{"compound": "Br4 Mg1 Mn2 Pb2 Se3", "space_group": "C2/m, no. 12", "method": "r2SCAN+U+rVV10", "ΔHf [eV per atom]": -1.09}
{"compound": "SrThN2", "space_group": "R-3m", "method": "r²SCAN", "calculated lowest direct bandgap [eV]": 1.23, "calculated band gap with SOC [eV]": 0.95}